r²SCAN+rVV10 run on calcium lanthanum zinc germanide Ca₂LaZn₂Ge₂ [R3̄m, rhombohedral] finished: ρ × λ (worst axis) = 40.9 ×10⁻¹⁶ Ω m²
r²SCAN+rVV10 run on iron selenide Fe₂Se [Cmcm, orthorhombic] finished: ρ × λ (worst axis) = 720 ×10⁻¹⁶ Ω m²
r²SCAN run on AsP₂Sn₃ [I4/mmm, tetragonal] finished: ρ × λ (worst axis) = 10.1 ×10⁻¹⁶ Ω m²
r²SCAN run on scandium palladium silicide Sc₂Pd₃Si₂ [Pbam, orthorhombic] finished: ρ × λ (worst axis) = 43.1 ×10⁻¹⁶ Ω m²
r²SCAN run on intermetallic Ag₂AuZnGa [P2₁/m, monoclinic] finished: ρ × λ (worst axis) = 15.5 ×10⁻¹⁶ Ω m²
r²SCAN+rVV10 run on La2YBi3 [P-3m1] finished: ρ × λ (worst axis) = 130 ×10⁻¹⁶ Ω m²
r²SCAN run on intermetallic Ti₂TaMo₂ [R3̄m, rhombohedral] finished: ρ × λ (worst axis) = 10.6 ×10⁻¹⁶ Ω m², degree of spin polarization of the current = 1 %
r²SCAN run on yttrium molybdenum chromium carbide Y₂MoCrC₃ [Cm, monoclinic] finished: ρ × λ (worst axis) = 58.4 ×10⁻¹⁶ Ω m², degree of spin polarization of the current = -12 %